Calculated properties

## FeHMnO3 in #61
r²SCAN+U+rVV10 results
conventional cell volume: 462.7 Å³
number of atoms in the cell: 48

## In6ScBN8 in P-42m
GFN1-xTB (tight binding) results
conventional cell volume (16 atoms): 223.5 Å³

## Sr2MnTeO6 in Fm-3m
HSE12s results
remark: not the ground state
conventional cell volume (Z = 4): 513.7 Å³

## KNbO3 in P4mm
r2SCAN meta-GGA results
conventional cell volume (Z = 1): 64.88 Å³

## CdGeTe4Tl2 in #121
HSE06 hybrid DFT results
conventional cell volume (16 atoms): 526.9 Å³

## AgCuF2Pb2S2 in #115
r2SCAN meta-GGA results
conventional cell volume: 144.7 Å³
number of atoms in the cell: 8

## La5P4Sb in #12
PET-OMAD-S (machine-learned potential) results
conventional cell volume (20 atoms): 565.6 Å³

## LaSn2TaO6 in Fm-3m
SevenNet-0 (machine-learned potential) results
conventional cell volume (Z = 4): 650.3 Å³

## LaCrGe3 in P63/mmc
DFT (PBEsol) results
conventional cell volume (10 atoms): 184.0 Å³

## F6FeGaIn in #5
r²SCAN+rVV10 results
conventional cell volume (18 atoms): 285.3 Å³
volume per atom: 15.85 Å³

## Hf2O8SnZr in #111
DFT (PBE) results
conventional cell volume: 135.7 Å³
number of atoms in the cell: 12

## AgF4La in #123
MS1 results
conventional cell volume: 97.63 Å³
number of formula units Z: 1

## BiSSb3Te5 in #160
PBE+D3(BJ) results
conventional cell volume (hexagonal axes, 30 atoms): 912.3 Å³
volume per atom: 30.41 Å³

## w-AsB
r2SCAN meta-GGA results
conventional cell volume (4 atoms): 54.78 Å³

## Fe3Pd4 in #139
r2SCAN meta-GGA results
conventional cell volume (Z = 2): 194.3 Å³

## AsBr3Ca3 in #221
r2SCAN meta-GGA results
conventional cell volume: 208.5 Å³
number of atoms in the cell: 7
volume per atom: 29.78 Å³